Computed values

| Formula | Space group | System | Functional | Result |
|---|---|---|---|---|
| Zr2Ti3N6 | C2/m | - | r2SCAN | formation energy -1.79 eV per atom |
| orthorhombic La₂NiZn | Amm2 | +3% biaxial strain parallel to (001) | HISS | density of states within about 0.2 eV of the Fermi level 0.697 states/eV per atom; mean Fermi velocity 2.713 10⁵ m/s; energy relative to the unstrained cell 8.504 meV/atom; mean in-plane stress, positive in tension 1.648 GPa |
| tetragonal Ba₂FeO₂F₂ | I4/mmm | - | PBEsol | lowest optical phonon at the zone centre (negative if imaginary) 88.36 cm⁻¹ |
| Cs4Rb3NaBr8 | R-3m | - | r2SCAN+rVV10 shifted to the HSE06 gap | refractive index at long wavelengths 1.63; electronic permittivity 2.64; refractive index at 589 nm 1.65; birefringence at long wavelengths 0.003; birefringence at 589 nm 0.004; Abbe number 37 |